Simulation summary

With r2SCAN meta-GGA, we obtain for Pt2Cu3Al3 [P-62m] an E_f of -0.56 eV per atom.